We ran DFT-r2SCAN on SrGa2Sb2O7 (space group R32) and found that its n (E ⊥ c) is 1.901 and its refractive index nc (E ∥ c) is 1.753.
When CaLaPTe (space group R3m) is calculated with DFT-r2SCAN, the n (E ⊥ c) is 2.927 and the refractive index nc (E ∥ c) is 2.803.
When HfZrS6 (space group Pm) is calculated with r²SCAN and r²SCAN+rVV10, the refractive index nz for z-polarised light is 2.304, the n (E ∥ a) is 2.699 and the n (E ∥ b) is 2.841.
When BaSrTeSe (space group R3m) is calculated with r²SCAN and r²SCAN+rVV10, the n (E ⊥ c) is 2.270 and the refractive index nc (E ∥ c) is 2.267.
We ran DFT-r2SCAN on GaAsO4 (space group C222_1) and found that its n (E ∥ a) is 1.661, its n (E ∥ b) is 1.660 and its refractive index nc (E ∥ c) is 1.655.
When MgHgTe2 (space group P-4m2) is calculated with r²SCAN and r²SCAN+rVV10, the n (E ⊥ c) is 2.844 and the refractive index nc (E ∥ c) is 2.751.